Simulation summary

crystal	space group	functional	HSE06 Raman shift of the most intense line [cm⁻¹]	dS/dΩ of the strongest Raman line with ω > 50 cm⁻¹ (HSE06) [10⁻⁹ per cm and steradian]	HSE06 differential Raman cross section per unit volume summed over all non-LO lines above 50 cm⁻¹ [10⁻⁹ per cm and steradian]	integrated intensity of the strongest Raman mode normalized to the total spectral area, calculated with HSE06 [%]	ω_max(Γ) in HSE06 without LO-TO splitting [cm⁻¹]
FeN (iron nitride)	P6₃mc, #186	DFT-HSE06	530	3040.5	5273.9	58	635